{"formula": "trigonal CdHgSSe", "sg": "P3m1", "xc": "r²SCAN+D3(BJ)", "cell volume [Å³]": 108.5, "number of atoms in the cell": 4}
{"formula": "rhombohedral BiYMg2O6", "sg": "R3", "xc": "r²SCAN+rVV10", "cell volume (hexagonal axes, 30 atoms) [Å³]": 362.2}